When AgFeBO3 (P-1) is calculated with r²SCAN, the total spin moment is 0.00 μB per formula unit.

We ran r²SCAN on Hf15Ti47CuSi (Pm) and found that its total spin moment is 0.16 μB per formula unit.

When stannite-type copper manganese tin sulfide is calculated with GGA-PBEsol (remark: other calculations of this phase find no net moment), the total spin moment is 4.8 μB per formula unit.

We ran r²SCAN on Mn4Ir2PtGa (Imm2) and found that its total spin moment is 0.00 μB per formula unit.

We ran r²SCAN on Tl3PbNi4O14 (R-3m) and found that its total spin moment is 3.00 μB per formula unit.

We ran r²SCAN on TaFeB3 (Cmcm) and found that its total spin moment is 0.00 μB per formula unit.

We ran TM on Hf2FeN (R3m) (remark: another spin order may be lower) and found that its total spin moment is 1.28 μB per formula unit.

We ran r²SCAN on EuCr2As2 (I4/mmm) and found that its total spin moment is 0.00 μB per formula unit.